crystal; space group; functional; remark; result
As6 Ca5 Ga2; Pbam; HSE06 with spin–orbit coupling; -; "thermopower S (undoped, T = 600 K) -130 μV K⁻¹; thermopower S (undoped, T = 900 K) -84 μV K⁻¹"
B5 Cu3 Pt9; P-62m; HSE06 with spin–orbit coupling; -; "thermopower S (undoped, T = 300 K) -12 μV K⁻¹; thermopower S (undoped, T = 600 K) -19 μV K⁻¹; thermopower S (undoped, T = 900 K) -23 μV K⁻¹"
Cd4 O5 Zn1; I4; r2SCAN with spin–orbit coupling; The undoped crystal's own electrons and holes change the coefficient by 10 μV/K or more up to 10¹⁹ per cm³ at 300 K, up to 10²⁰ at 600 K and up to 10²⁰ at 900 K, and the second set's often at heavier doping and lower temperature too. Those values, of which some even have their sign reversed, hang on the gap, and on giving electrons and holes the same relaxation time. r2SCAN usually makes a gap too narrow. HSE06 gives these bands a gap of 1.05 eV; "undoped a-axis Seebeck coefficient at 300 K -168 μV K⁻¹; undoped a-axis Seebeck coefficient at 600 K -87 μV K⁻¹; undoped a-axis Seebeck coefficient at 900 K -67 μV K⁻¹; undoped thermopower at 300 K with ∇T along c -263 μV K⁻¹; undoped thermopower at 600 K with ∇T along c -98 μV K⁻¹; undoped thermopower at 900 K with ∇T along c -60 μV K⁻¹"
Hf2 S6 Te1; C2/m; r2SCAN with spin–orbit coupling; The undoped crystal's own electrons and holes change the coefficient by 10 μV/K or more up to 10¹⁸ per cm³ at 900 K, and the second set's often at heavier doping and lower temperature too. Those values hang on the gap, and on giving electrons and holes the same relaxation time. r2SCAN usually makes a gap too narrow. HSE06 gives these bands a gap of 1.75 eV; thermopower S (undoped, T = 900 K) -279 μV K⁻¹
Sn1 Te1; Pnma; HSE06 with spin–orbit coupling; -; "undoped a-axis Seebeck coefficient at 600 K -442 μV K⁻¹; undoped a-axis Seebeck coefficient at 900 K -362 μV K⁻¹; thermoelectric power of the undoped crystal parallel to the b axis at 300 K 532 μV K⁻¹; thermoelectric power of the undoped crystal parallel to the b axis at 600 K 346 μV K⁻¹; thermoelectric power of the undoped crystal parallel to the b axis at 900 K 278 μV K⁻¹"
tetragonal CsPbBr3; -; r2SCAN with spin–orbit coupling; -; "undoped a-axis Seebeck coefficient at 600 K 63 μV K⁻¹; undoped a-axis Seebeck coefficient at 900 K 46 μV K⁻¹; undoped thermopower at 600 K with ∇T along c -113 μV K⁻¹; undoped thermopower at 900 K with ∇T along c -105 μV K⁻¹"
F1 La1 Te1; P6_3/mmc; r2SCAN with spin–orbit coupling; The undoped crystal's own electrons and holes change the coefficient by 10 μV/K or more up to 10¹⁸ per cm³ at 900 K, and the second set's often at heavier doping and lower temperature too. Those values hang on the gap, and on giving electrons and holes the same relaxation time. r2SCAN usually makes a gap too narrow. HSE06 gives these bands a gap of 1.36 eV; "undoped a-axis Seebeck coefficient at 600 K -52 μV K⁻¹; undoped a-axis Seebeck coefficient at 900 K -47 μV K⁻¹; undoped thermopower at 600 K with ∇T along c -544 μV K⁻¹; undoped thermopower at 900 K with ∇T along c -369 μV K⁻¹"
Hg1 Mg1 Te2; R3m; HSE06 with spin–orbit coupling; -; "undoped a-axis Seebeck coefficient at 600 K -382 μV K⁻¹; undoped a-axis Seebeck coefficient at 900 K -272 μV K⁻¹; undoped thermopower at 600 K with ∇T along c -566 μV K⁻¹; undoped thermopower at 900 K with ∇T along c -368 μV K⁻¹"
Ba1 Cu2 S4 Sn1; P3_121; HSE06 with spin–orbit coupling; -; "undoped a-axis Seebeck coefficient at 900 K -561 μV K⁻¹; undoped thermopower at 900 K with ∇T along c -814 μV K⁻¹"
Cd1 In1 Sb1 Te1; R3m; HSE06 with spin–orbit coupling; -; "undoped a-axis Seebeck coefficient at 300 K -517 μV K⁻¹; undoped a-axis Seebeck coefficient at 600 K -317 μV K⁻¹; undoped a-axis Seebeck coefficient at 900 K -222 μV K⁻¹; undoped thermopower at 300 K with ∇T along c -866 μV K⁻¹; undoped thermopower at 600 K with ∇T along c -412 μV K⁻¹; undoped thermopower at 900 K with ∇T along c -260 μV K⁻¹"
Ba1 Pd1 S2; Cmcm; HSE06 with spin–orbit coupling; -; "undoped a-axis Seebeck coefficient at 600 K -797 μV K⁻¹; undoped a-axis Seebeck coefficient at 900 K -659 μV K⁻¹; thermoelectric power of the undoped crystal parallel to the b axis at 600 K -1081 μV K⁻¹; thermoelectric power of the undoped crystal parallel to the b axis at 900 K -734 μV K⁻¹; undoped thermopower at 600 K with ∇T along c -246 μV K⁻¹; undoped thermopower at 900 K with ∇T along c -174 μV K⁻¹"
Nb8 O14 Sr1; Pbam; r2SCAN with spin–orbit coupling; The undoped crystal's own electrons and holes change the coefficient by 10 μV/K or more up to 10¹⁸ per cm³ at 300 K, up to 10²⁰ at 600 K and up to 10²¹ at 900 K, and the second set's often at heavier doping and lower temperature too. Those values, of which some even have their sign reversed, hang on the gap, and on giving electrons and holes the same relaxation time. r2SCAN usually makes a gap too narrow. HSE06 gives these bands a gap of 0.92 eV; "thermopower S (undoped, T = 300 K) -349 μV K⁻¹; thermopower S (undoped, T = 600 K) -263 μV K⁻¹; thermopower S (undoped, T = 900 K) -216 μV K⁻¹"
Au1 Cu1 S4; P2/c; r2SCAN with spin–orbit coupling; The undoped crystal's own electrons and holes change the coefficient by 10 μV/K or more up to 10¹⁸ per cm³ at 300 K, up to 10¹⁹ at 600 K and up to 10²⁰ at 900 K, and the second set's often at heavier doping and lower temperature too. Those values, of which some even have their sign reversed, hang on the gap, and on giving electrons and holes the same relaxation time. r2SCAN usually makes a gap too narrow. HSE06 gives these bands a gap of 0.71 eV; "Seebeck coefficient S of the undoped material in its most conductive direction at 300 K -196 μV K⁻¹; Seebeck coefficient S of the undoped material in its most conductive direction at 600 K -95 μV K⁻¹; Seebeck coefficient S of the undoped material in its most conductive direction at 900 K -35 μV K⁻¹; Seebeck coefficient α without doping (second most conductive axis, T = 300 K) 89 μV K⁻¹; Seebeck coefficient α without doping (second most conductive axis, T = 600 K) -34 μV K⁻¹; Seebeck coefficient α without doping (second most conductive axis, T = 900 K) -41 μV K⁻¹"
Cd1 Dy1 Ga1; P-62m; HSE06; -; "thermopower S (undoped, T = 300 K) -11 μV K⁻¹; thermopower S (undoped, T = 600 K) -19 μV K⁻¹; thermopower S (undoped, T = 900 K) -22 μV K⁻¹"
Al1 In1 Sb2; R3m; HSE06 with spin–orbit coupling; -; "undoped a-axis Seebeck coefficient at 600 K -256 μV K⁻¹; undoped a-axis Seebeck coefficient at 900 K -199 μV K⁻¹; undoped thermopower at 600 K with ∇T along c -611 μV K⁻¹; undoped thermopower at 900 K with ∇T along c -393 μV K⁻¹"
BaSn2S3; P21/m; HSE06 with spin–orbit coupling; -; "Seebeck coefficient S of the undoped material in its most conductive direction at 900 K -704 μV K⁻¹; Seebeck coefficient α without doping (second most conductive axis, T = 900 K) 835 μV K⁻¹; thermoelectric power of the undoped crystal along its least conducting principal axis at 900 K 872 μV K⁻¹"
Bi1 F1 S1; Pnma; r2SCAN with spin–orbit coupling; -; thermopower S (undoped, T = 900 K) -281 μV K⁻¹
ZrBeSi; P63/mmc; r2SCAN with spin–orbit coupling; The undoped crystal's own electrons and holes change the coefficient by 10 μV/K or more up to 10²¹ per cm³ at 300 K, up to 10²¹ at 600 K and up to 10²¹ at 900 K, and the second set's often at heavier doping and lower temperature too. Those values, of which some even have their sign reversed, hang on the overlap, and on giving electrons and holes the same relaxation time. HSE06 gives these bands no gap; "thermopower S (undoped, T = 300 K) -15 μV K⁻¹; thermopower S (undoped, T = 600 K) -15 μV K⁻¹; thermopower S (undoped, T = 900 K) -15 μV K⁻¹"
Ag3 P11; Cm; HSE06 with spin–orbit coupling; -; thermopower S (undoped, T = 900 K) 153 μV K⁻¹
As1 Ba1 F1 Zn1; P4/nmm; r2SCAN with spin–orbit coupling; The undoped crystal's own electrons and holes change the coefficient by 10 μV/K or more up to 10¹⁸ per cm³ at 600 K and up to 10¹⁹ at 900 K, and the second set's often at heavier doping and lower temperature too. Those values, of which some even have their sign reversed, hang on the gap, and on giving electrons and holes the same relaxation time. r2SCAN usually makes a gap too narrow. HSE06 gives these bands a gap of 0.91 eV; "undoped a-axis Seebeck coefficient at 300 K -370 μV K⁻¹; undoped a-axis Seebeck coefficient at 600 K -215 μV K⁻¹; undoped a-axis Seebeck coefficient at 900 K -145 μV K⁻¹; undoped thermopower at 300 K with ∇T along c -922 μV K⁻¹; undoped thermopower at 600 K with ∇T along c -482 μV K⁻¹; undoped thermopower at 900 K with ∇T along c -324 μV K⁻¹"
As5 La3 Ti1; P6_3/mcm; HSE06 with spin–orbit coupling; -; "undoped a-axis Seebeck coefficient at 300 K 21 μV K⁻¹; undoped a-axis Seebeck coefficient at 600 K 41 μV K⁻¹; undoped a-axis Seebeck coefficient at 900 K 52 μV K⁻¹; undoped thermopower at 300 K with ∇T along c 7 μV K⁻¹; undoped thermopower at 600 K with ∇T along c 13 μV K⁻¹; undoped thermopower at 900 K with ∇T along c 18 μV K⁻¹"
beta-ZnP2; -; HSE06 with spin–orbit coupling; -; "Seebeck coefficient S of the undoped material in its most conductive direction at 900 K -49 μV K⁻¹; Seebeck coefficient α without doping (second most conductive axis, T = 900 K) 385 μV K⁻¹; thermoelectric power of the undoped crystal along its least conducting principal axis at 900 K -174 μV K⁻¹"
Cd1 Te3 Zn2; Cc; HSE06 with spin–orbit coupling; -; "Seebeck coefficient S of the undoped material in its most conductive direction at 900 K -584 μV K⁻¹; Seebeck coefficient α without doping (second most conductive axis, T = 900 K) -584 μV K⁻¹; thermoelectric power of the undoped crystal along its least conducting principal axis at 900 K -573 μV K⁻¹"
HT-TiPtGe; Pnma; r2SCAN with spin–orbit coupling; The undoped crystal's own electrons and holes change the coefficient by 10 μV/K or more up to 10²⁰ per cm³ at 300 K, up to 10²¹ at 600 K and up to 10²¹ at 900 K, and the second set's often at heavier doping and lower temperature too. Those values hang on the overlap, and on giving electrons and holes the same relaxation time. HSE06 gives these bands no gap; "undoped a-axis Seebeck coefficient at 300 K 50 μV K⁻¹; undoped a-axis Seebeck coefficient at 600 K 54 μV K⁻¹; undoped a-axis Seebeck coefficient at 900 K 47 μV K⁻¹; thermoelectric power of the undoped crystal parallel to the b axis at 300 K 6 μV K⁻¹; thermoelectric power of the undoped crystal parallel to the b axis at 600 K -6 μV K⁻¹; thermoelectric power of the undoped crystal parallel to the b axis at 900 K 5 μV K⁻¹"
Ba1 Bi4 O12 Sr3; P1; r2SCAN with spin–orbit coupling; The undoped crystal's own electrons and holes change the coefficient by 10 μV/K or more up to 10¹⁸ per cm³ at 600 K and up to 10¹⁹ at 900 K, and the second set's often at heavier doping and lower temperature too. Those values, of which some even have their sign reversed, hang on the gap, and on giving electrons and holes the same relaxation time. r2SCAN usually makes a gap too narrow. HSE06 gives these bands a gap of 0.96 eV; "thermopower S (undoped, T = 300 K) -378 μV K⁻¹; thermopower S (undoped, T = 600 K) -184 μV K⁻¹; thermopower S (undoped, T = 900 K) -140 μV K⁻¹"
Cu1 Pt1 Rh1 S4; Imma; r2SCAN with spin–orbit coupling; The undoped crystal's own electrons and holes change the coefficient by 10 μV/K or more up to 10¹⁹ per cm³ at 600 K and up to 10²⁰ at 900 K, and the second set's often at heavier doping and lower temperature too. Those values, of which some even have their sign reversed, hang on the gap, and on giving electrons and holes the same relaxation time. r2SCAN usually makes a gap too narrow. HSE06 gives these bands a gap of 1.32 eV; "undoped a-axis Seebeck coefficient at 600 K -348 μV K⁻¹; undoped a-axis Seebeck coefficient at 900 K -266 μV K⁻¹; thermoelectric power of the undoped crystal parallel to the b axis at 600 K -485 μV K⁻¹; thermoelectric power of the undoped crystal parallel to the b axis at 900 K -354 μV K⁻¹; undoped thermopower at 600 K with ∇T along c -484 μV K⁻¹; undoped thermopower at 900 K with ∇T along c -343 μV K⁻¹"
Al1 Ga1 Sr1 Te4; P4/nbm; HSE06 with spin–orbit coupling; -; thermopower S (undoped, T = 900 K) -395 μV K⁻¹
Ag2 As1 Cu1 O4; P1; r2SCAN with spin–orbit coupling; The undoped crystal's own electrons and holes change the coefficient by 10 μV/K or more up to 10¹⁸ per cm³ at 300 K, up to 10²⁰ at 600 K and up to 10²¹ at 900 K, and the second set's often at heavier doping and lower temperature too. Those values, of which some even have their sign reversed, hang on the gap, and on giving electrons and holes the same relaxation time. r2SCAN usually makes a gap too narrow. HSE06 gives these bands a gap of 1.07 eV; "thermopower S (undoped, T = 300 K) -328 μV K⁻¹; thermopower S (undoped, T = 600 K) -214 μV K⁻¹; thermopower S (undoped, T = 900 K) -183 μV K⁻¹"
Cd1 O4 Zn3; Pmn2_1; r2SCAN with spin–orbit coupling; The undoped crystal's own electrons and holes change the coefficient by 10 μV/K or more up to 10¹⁹ per cm³ at 900 K, and the second set's often at heavier doping and lower temperature too. Those values, of which some even have their sign reversed, hang on the gap, and on giving electrons and holes the same relaxation time. r2SCAN usually makes a gap too narrow. HSE06 gives these bands a gap of 1.98 eV; "undoped a-axis Seebeck coefficient at 600 K -532 μV K⁻¹; undoped a-axis Seebeck coefficient at 900 K -351 μV K⁻¹; thermoelectric power of the undoped crystal parallel to the b axis at 600 K -532 μV K⁻¹; thermoelectric power of the undoped crystal parallel to the b axis at 900 K -349 μV K⁻¹; undoped thermopower at 600 K with ∇T along c -564 μV K⁻¹; undoped thermopower at 900 K with ∇T along c -366 μV K⁻¹"
Cu2 Ge1 S4 Sr1; P3_221; r2SCAN with spin–orbit coupling; -; thermopower S (undoped, T = 900 K) -429 μV K⁻¹
Ag2 Ge1 Se4 Sr1; I222; HSE06 with spin–orbit coupling; -; "undoped a-axis Seebeck coefficient at 600 K -53 μV K⁻¹; undoped a-axis Seebeck coefficient at 900 K -29 μV K⁻¹; thermoelectric power of the undoped crystal parallel to the b axis at 600 K 66 μV K⁻¹; thermoelectric power of the undoped crystal parallel to the b axis at 900 K 73 μV K⁻¹; undoped thermopower at 600 K with ∇T along c -276 μV K⁻¹; undoped thermopower at 900 K with ∇T along c -200 μV K⁻¹"
HgZnS2; P-4m2; r2SCAN with spin–orbit coupling; The undoped crystal's own electrons and holes change the coefficient by 10 μV/K or more up to 10¹⁸ per cm³ at 900 K, and the second set's often at heavier doping and lower temperature too. Those values hang on the gap, and on giving electrons and holes the same relaxation time. r2SCAN usually makes a gap too narrow. HSE06 gives these bands a gap of 1.54 eV; "thermopower S (undoped, T = 600 K) -521 μV K⁻¹; thermopower S (undoped, T = 900 K) -341 μV K⁻¹"